DFT results

Formula	Symmetry	System	lab value	Theory	Remark	Result
Ag$_{2}$PbO$_{2}$ (silver plumbite)	C2/c, #15	-	-	r²SCAN	-	stiffness coefficient c$_{44}$ 11.1 GPa; stiffness coefficient c$_{55}$ 30.8 GPa; stiffness coefficient c$_{66}$ 16.7 GPa; stiffness coefficient c$_{15}$ 11.8 GPa; stiffness coefficient c$_{25}$ 13.5 GPa; stiffness coefficient c$_{35}$ 15.7 GPa
HfI$_{4}$ (hafnium tetraiodide)	C2/c, #15	V$_{\mathrm{Hf}}$ defect	-	r2SCAN+rVV10 with HSE06 band edges	-	no. of unpaired e⁻ (charge 0) 0.00; no. of unpaired e⁻ (charge -1) 1; no. of unpaired e⁻ (charge -2) 0.00
V2I3Br3	Pm	-	-	r2SCAN+U+rVV10	-	magnetization M 0.0 μ_B/atom
ordered SiSe$_{0.5}$S$_{1.5}$	Cm, #8	n-type conduction	-	HSE06+SOC	-	largest ratio of power factor to scattering time at 300 K 7.2 ×10¹⁰ W/(m K² s); largest ratio of power factor to scattering time at 600 K 18 ×10¹⁰ W/(m K² s); largest ratio of power factor to scattering time at 900 K 32 ×10¹⁰ W/(m K² s)
Mg$_{2}$HgZnS$_{4}$	R3m, #160	R3m order with 30% unlike pairs	-	r²SCAN	-	V/N 23 A^3/atom
BeP$_{2}$ (beryllium diphosphide)	C2/c, #15	-	BeP2 (phase not stated): density = 2.49 g/cm³	r2SCAN+rVV10	-	mass density 2.50 g/cc; decomposition energy (negative if stable) -218 meV per atom; cohesion energy 4.06 eV per atom
SrCuScS$_{3}$	Cmcm, #63	-	-	r²SCAN	-	VB1–VB2 splitting 0.05 eV
Sr$_{2}$MgPd$_{3}$Sb$_{4}$	P$\bar{4}$m2, #115	-	-	r²SCAN	-	unscreened Drude ħω_p 3.53 eV; smallest eigenvalue of the unscreened plasma frequency tensor 2.41 eV; lowest plasmon frequency 12.91 eV; fraction of incident sunlight absorbed by an opaque specimen 49 %; VLT (10 nm film) 56 %; width of the photon-energy range with hyperbolic dispersion 0.00 eV
Rh$_{7}$Ag	Fm$\bar{3}$m, #225	-	-	PBEsol+SOC	-	electronic density of states near the Fermi level (within about 0.2 eV) 1.617 states/eV per atom
(010)-oriented ZrSi$_{2}$ contact on (001)-oriented silicon, with indium substituted for silicon at the interface	-	1.69×10¹⁴ per cm²	-	HSE06	an idealized interface; the same calculation in r2SCAN failed its lab check	Schottky barrier height for electrons 0.43 eV; hole barrier height 0.72 eV
Zr$_{2}$Rh$_{4}$In$_{3}$	C2/m, #12	-	-	r²SCAN	-	mean ε2 over 800–2500 nm (interband only, no Drude term) 25
FePdAl$_{2}$	Fm$\bar{3}$m, #225	-	-	r²SCAN	-	magnetization M 0.0 μ_B/atom
Ba$_{2}$Ca$_{2}$P$_{2}$O	I4/mmm, #139	-	-	r2SCAN+rVV10	without LO-TO splitting	ω$_{max}$(Γ) 371 cm^-1
KCd(CO$_{3}$)F	P$\bar{6}$c2, #188	-	-	r²SCAN	-	B$_{0}$ 50 GPa
mullite-type Bi$_{2}$Al$_{4}$O$_{9}$	-	Al$_{\mathrm{i}}$ defect	-	r2SCAN with HSE06 band edges	further charges may be stable	(2+/3+) triple donor level above the valence band 2.74 eV; (2+/3+) triple donor level below the conduction band 1.36 eV; (1+/2+) double donor level above the valence band 2.85 eV; (1+/2+) double donor level below the conduction band 1.25 eV
AlSe (aluminum monoselenide)	P6$_{3}$/mmc, #194	(0001) facet	-	r2SCAN+rVV10	-	surface energy 0.1 J m-2
Rb2PbSeS	P21/m	-	-	r2SCAN+rVV10	-	size of the S NMR quadrupolar coupling C$_{Q}$ 17.4 MHz; highest-frequency S NQR line 8.75 MHz
Rb6Si2O7	P21/c	holes	-	HSE06+SOC	-	Seebeck coefficient at 600 K and a carrier concentration of 1e+18 cm⁻³ 739 uV/K; Seebeck coefficient at 600 K and a carrier concentration of 1e+19 cm⁻³ 541 uV/K; Seebeck coefficient at 600 K and a carrier concentration of 1e+20 cm⁻³ 343 uV/K; Seebeck coefficient at 600 K and a carrier concentration of 1e+21 cm⁻³ 146 uV/K
ordered LuTe$_{0.5}$S$_{0.5}$	R3m, #160	on the lattice of Sc2TeS	-	r²SCAN	-	frequency of the lowest Γ-point optical mode (negative values denote imaginary frequencies) 118.8 cm^-1
Sc$_{2}$NpPuO$_{8}$	Cmmm, #65	-	-	r²SCAN	-	electron effective mass 9.80 m0
LaAgCu$_{4}$	F$\bar{4}$3m, #216	-	-	PBEsol	-	V/N 15 A^3/atom
Fe$_{7}$GaN$_{2}$	Fm$\bar{3}$m, #225	-	-	r²SCAN	-	logarithmic volume derivative of the magnetic moment 0.41; B 208 GPa
Sr5Nb4O15	P-3m1	-	-	r²SCAN	-	electron effective mass 1.40 m0
SrLa2In3	P4/mmm	-	-	r²SCAN	-	calculated electronic band gap 0.0 eV